Calculated properties

* Na2UTeO7 (Imma): hybrid DFT (HSE06) theoretical minimum direct energy gap 3.53 eV
* CsRbGeSe2S (C2/m): hybrid DFT (HSE06) theoretical minimum direct energy gap 2.71 eV, theoretical band gap in the presence of spin-orbit coupling 2.60 eV
* Se4 Sn2 Zr1 (No. 55): r2SCAN+rVV10 theoretical minimum direct energy gap 0.75 eV, theoretical band gap in the presence of spin-orbit coupling 0.68 eV
* orthorhombic perovskite CaIrO<sub>3</sub>: hybrid DFT (HSE06) theoretical minimum direct energy gap 0.39 eV